Computed values

At the r2SCAN meta-GGA level, tetragonal Nb4Mn5Al (#123) shows an average interband ε₂ between 800 and 2500 nm of 43.

According to r2SCAN meta-GGA, orthorhombic TaRuZn (#63) has an average interband ε₂ between 800 and 2500 nm of 22.

According to r2SCAN+rVV10, Am2Bi (I4/mmm) has an average interband ε₂ between 800 and 2500 nm of 21.

At the r2SCAN meta-GGA level, orthorhombic LaGaAl (#62) shows an average interband ε₂ between 800 and 2500 nm of 37.